DFT results

| crystal | space group | theory | result |
|---|---|---|---|
| Ru4NiAu | P4/mmm | r²SCAN+rVV10 | unit cell volume 81.99 Å³; number of formula units Z 1 |
| Ac2(CN2)Se2 | C2/m | r²SCAN | volume of the unit cell (Z = 2) 331.7 Å³; volume per atom 23.69 Å³ |
| orthorhombic Al₆Ni₅ | Immm | EAM (force field) | unit-cell volume 269.4 Å³; number of atoms in the cell 22 |
| cubic Cu₄InNb | F4̄3m | HISS | volume of the unit cell (Z = 4) 344.8 Å³; volume per atom 14.36 Å³ |
| trigonal Cl₂Gd₃H₂O₂ | P3̄m1 | GGA-PBE | unit cell volume 171.8 Å³; number of formula units Z 1; volume per atom 19.09 Å³ |
| orthorhombic ordered W₀.₅Mo₀.₅S₂ | Cmm2 | r²SCAN+rVV10 | unit cell volume 220.6 Å³; number of atoms in the cell 12; volume per atom 18.38 Å³ |
| orthorhombic Ge₄Hf₂Ni₄W | Immm | HSE | cell volume V 312.3 Å³; number of formula units Z 2 |
| monoclinic AlInMgS₂Se₂ | C2 | PET-OMAD-S (machine-learned potential) | volume of the conventional unit cell 350.1 Å³; number of formula units Z 2; volume per atom 25.01 Å³ |